formula  symmetry  functional  result
orthorhombic TiZnInGa  Pmmm, orthorhombic  DFT (r2SCAN)  field gradient Vzz (Ga) 7.72 ×10²¹ V/m²; field gradient's asymmetry (Ga) 0.15; quadrupole coupling size (Ga) 31.9 MHz; highest NQR line (Ga) 16.0 MHz
NiAsTe  Pmn21  DFT (r2SCAN)  field gradient Vzz (As) 16.9 ×10²¹ V/m²; field gradient's asymmetry (As) 0.15; quadrupole coupling size (As) 127 MHz; highest NQR line (As) 63.9 MHz; field gradient Vzz (Ni) 2.22 ×10²¹ V/m²; field gradient's asymmetry (Ni) 0.06
La7Sn  Fm-3m  DFT (r2SCAN)  field gradient Vzz (Sn) 0.00 ×10²¹ V/m²
tetragonal La4MgAg  P4/mmm, tetragonal  DFT (r2SCAN)  field gradient Vzz (Mg) -0.16 ×10²¹ V/m²; field gradient's asymmetry (Mg) 0.00; quadrupole coupling size (Mg) 0.747 MHz; highest NQR line (Mg) 0.224 MHz; field gradient Vzz (Ag) -4.90 ×10²¹ V/m²; field gradient's asymmetry (Ag) 0.00
tetragonal TiCuAg  P4/nmm, tetragonal  DFT (r2SCAN)  field gradient Vzz (Ti) 0.94 ×10²¹ V/m²; field gradient's asymmetry (Ti) 0.00; quadrupole coupling size (Ti) 5.63 MHz; highest NQR line (Ti) 1.21 MHz; field gradient Vzz (Cu) -2.91 ×10²¹ V/m²; field gradient's asymmetry (Cu) 0.00
monoclinic C6H20N2O8P2  P2_1/c, monoclinic  r²SCAN+rVV10  field gradient Vzz (P) -3.79 ×10²¹ V/m²; field gradient's asymmetry (P) 0.82; field gradient Vzz (N) 2.07 ×10²¹ V/m²; field gradient's asymmetry (N) 0.29; quadrupole coupling size (N) 1.02 MHz; highest NQR line (N) 0.842 MHz
hexagonal PuAu2Zn3  P6/mmm, hexagonal  DFT (r2SCAN)  field gradient Vzz (Zn) -4.48 ×10²¹ V/m²; field gradient's asymmetry (Zn) 0.93; quadrupole coupling size (Zn) 13.2 MHz; highest NQR line (Zn) 3.53 MHz
Ba3NCl3  C2/m  r²SCAN+rVV10  field gradient Vzz (N) 1.66 ×10²¹ V/m²; field gradient's asymmetry (N) 0.33; quadrupole coupling size (N) 0.821 MHz; highest NQR line (N) 0.683 MHz
spinel CdSc2Se4  -  r²SCAN+rVV10  field gradient Vzz (Cd) 0.00 ×10²¹ V/m²; field gradient Vzz (Sc) 0.03 ×10²¹ V/m²; field gradient's asymmetry (Sc) 0.00; quadrupole coupling size (Sc) 0.159 MHz; highest NQR line (Sc) 0.034 MHz; field gradient Vzz (Se) 10.2 ×10²¹ V/m²
CuFe(PO4)2  P21/m  r²SCAN+U  field gradient Vzz (Cu) -16.8 ×10²¹ V/m²; field gradient's asymmetry (Cu) 0.36; quadrupole coupling size (Cu) 89.4 MHz; highest NQR line (Cu) 45.6 MHz; field gradient Vzz (Fe) 8.51 ×10²¹ V/m²; field gradient's asymmetry (Fe) 0.08
orthorhombic cobalt sulfarsenide  Pmn2_1, orthorhombic  DFT (r2SCAN)  field gradient Vzz (Co) 1.40 ×10²¹ V/m²; field gradient's asymmetry (Co) 0.96; quadrupole coupling size (Co) 14.2 MHz; highest NQR line (Co) 2.74 MHz; field gradient Vzz (As) 25.0 ×10²¹ V/m²; field gradient's asymmetry (As) 0.08
Ta2W  P-3m1  DFT (r2SCAN)  field gradient Vzz (Ta) 0.58 ×10²¹ V/m²; field gradient's asymmetry (Ta) 0.00; quadrupole coupling size (Ta) 44.7 MHz; highest NQR line (Ta) 9.57 MHz; field gradient Vzz (W) 0.86 ×10²¹ V/m²; field gradient's asymmetry (W) 0.00
hexagonal LiFeAlH6  P6_3, hexagonal  DFT (r2SCAN)  field gradient Vzz (Li) -0.13 ×10²¹ V/m²; field gradient's asymmetry (Li) 0.00; quadrupole coupling size (Li) 0.126 MHz; highest NQR line (Li) 0.063 MHz; field gradient Vzz (Fe) 2.91 ×10²¹ V/m²; field gradient's asymmetry (Fe) 0.00
monoclinic Cs3LiU2Te6  C2/m, monoclinic  r²SCAN+rVV10  field gradient Vzz (Li) 0.01 ×10²¹ V/m²
rhombohedral Be2(BO3)Cl  R-3c, rhombohedral  DFT (r2SCAN)  field gradient Vzz (Be) 0.43 ×10²¹ V/m²; field gradient's asymmetry (Be) 0.00; quadrupole coupling size (Be) 0.551 MHz; highest NQR line (Be) 0.275 MHz; field gradient Vzz (B) 2.59 ×10²¹ V/m²; field gradient's asymmetry (B) 0.00
orthorhombic Tl2Au4S3  Pmmn, orthorhombic  DFT (r2SCAN)  field gradient Vzz (Tl) -9.47 ×10²¹ V/m²; field gradient's asymmetry (Tl) 0.44
cubic CuMnCr4S8  F-43m, cubic  DFT (r2SCAN)  field gradient Vzz (Cu) 0.00 ×10²¹ V/m²; field gradient Vzz (Mn) 0.00 ×10²¹ V/m²; field gradient Vzz (Cr) -0.79 ×10²¹ V/m²; field gradient's asymmetry (Cr) 0.00; quadrupole coupling size (Cr) 2.85 MHz; highest NQR line (Cr) 1.43 MHz
orthorhombic Y3Rh  Pnma, orthorhombic  DFT (r2SCAN)  field gradient Vzz (Rh) 10.2 ×10²¹ V/m²; field gradient's asymmetry (Rh) 0.49
Pd6AgZn  P4/mmm  DFT (r2SCAN)  field gradient Vzz (Ag) 0.34 ×10²¹ V/m²; field gradient's asymmetry (Ag) 0.00; field gradient Vzz (Zn) -0.47 ×10²¹ V/m²; field gradient's asymmetry (Zn) 0.00; quadrupole coupling size (Zn) 1.38 MHz; highest NQR line (Zn) 0.413 MHz
cubic Mg6ZrS8  Fm-3m, cubic  DFT (r2SCAN)  field gradient Vzz (Mg) 0.059 ×10²¹ V/m²; field gradient's asymmetry (Mg) 0.03; quadrupole coupling size (Mg) 0.283 MHz; highest NQR line (Mg) 0.085 MHz; field gradient Vzz (Zr) 0.00 ×10²¹ V/m²
monoclinic KCdVCl6  Cc, monoclinic  r²SCAN+U+rVV10  field gradient Vzz (K) -0.59 ×10²¹ V/m²; field gradient's asymmetry (K) 0.07; quadrupole coupling size (K) 0.866 MHz; highest NQR line (K) 0.433 MHz; field gradient Vzz (Cd) 1.93 ×10²¹ V/m²; field gradient's asymmetry (Cd) 0.70
tetragonal CaSc2GaO  P4/mmm, tetragonal  DFT (r2SCAN)  field gradient Vzz (Ca) -1.55 ×10²¹ V/m²; field gradient's asymmetry (Ca) 0.00; quadrupole coupling size (Ca) 1.53 MHz; highest NQR line (Ca) 0.328 MHz; field gradient Vzz (Sc) -3.36 ×10²¹ V/m²; field gradient's asymmetry (Sc) 0.85
monoclinic Rb2Tl3InCl6  C2/m, monoclinic  r²SCAN+rVV10  field gradient Vzz (Rb) -0.34 ×10²¹ V/m²; field gradient's asymmetry (Rb) 0.33; quadrupole coupling size (Rb) 1.11 MHz; highest NQR line (Rb) 0.566 MHz; field gradient Vzz (In) -0.80 ×10²¹ V/m²; field gradient's asymmetry (In) 0.21
monoclinic RbSbS6  P2_1/c, monoclinic  r²SCAN+rVV10  field gradient Vzz (Rb) -1.91 ×10²¹ V/m²; field gradient's asymmetry (Rb) 0.49; quadrupole coupling size (Rb) 6.18 MHz; highest NQR line (Rb) 3.21 MHz; field gradient Vzz (Sb) -26.9 ×10²¹ V/m²; field gradient's asymmetry (Sb) 0.15
hexagonal Bi3(TeO6)(BO3)  P6_3, hexagonal  DFT (r2SCAN)  field gradient Vzz (Bi) -31.4 ×10²¹ V/m²; field gradient's asymmetry (Bi) 0.23; quadrupole coupling size (Bi) 320 MHz; highest NQR line (Bi) 53.2 MHz; field gradient Vzz (B) 3.08 ×10²¹ V/m²; field gradient's asymmetry (B) 0.00
monoclinic CH4Co2O7P2  C2/c, monoclinic  r²SCAN+rVV10  field gradient Vzz (C) -0.31 ×10²¹ V/m²; field gradient's asymmetry (C) 0.68
rhombohedral LaYGeS  R3m, rhombohedral  r²SCAN+rVV10  field gradient Vzz (La) 0.94 ×10²¹ V/m²; field gradient's asymmetry (La) 0.00; quadrupole coupling size (La) 4.70 MHz; highest NQR line (La) 1.01 MHz; field gradient Vzz (Y) 0.68 ×10²¹ V/m²; field gradient's asymmetry (Y) 0.00
tetragonal In2Ga  I4/mcm, tetragonal  DFT (r2SCAN)  field gradient Vzz (In) 1.37 ×10²¹ V/m²; field gradient's asymmetry (In) 0.08; quadrupole coupling size (In) 25.6 MHz; highest NQR line (In) 4.27 MHz; field gradient Vzz (Ga) -0.45 ×10²¹ V/m²; field gradient's asymmetry (Ga) 0.00
sternbergite (AgFe2S3)  -  DFT (r2SCAN)  field gradient Vzz (Ag) -6.37 ×10²¹ V/m²; field gradient's asymmetry (Ag) 0.11; field gradient Vzz (Fe) 5.43 ×10²¹ V/m²; field gradient's asymmetry (Fe) 0.17
monoclinic MnFeP2  P2_1/m, monoclinic  DFT (r2SCAN)  field gradient Vzz (Mn) 2.83 ×10²¹ V/m²; field gradient's asymmetry (Mn) 0.87; quadrupole coupling size (Mn) 22.5 MHz; highest NQR line (Mn) 6.09 MHz; field gradient Vzz (Fe) -4.24 ×10²¹ V/m²; field gradient's asymmetry (Fe) 0.73
tetragonal La2Ga7Al  P-4m2, tetragonal  DFT (r2SCAN)  field gradient Vzz (La) 2.98 ×10²¹ V/m²; field gradient's asymmetry (La) 0.18; quadrupole coupling size (La) 14.9 MHz; highest NQR line (La) 3.17 MHz; field gradient Vzz (Al) -2.02 ×10²¹ V/m²; field gradient's asymmetry (Al) 0.00
orthorhombic MnRh3In2  Cmmm, orthorhombic  DFT (r2SCAN)  field gradient Vzz (Mn) 0.49 ×10²¹ V/m²; field gradient's asymmetry (Mn) 0.22; quadrupole coupling size (Mn) 3.88 MHz; highest NQR line (Mn) 1.15 MHz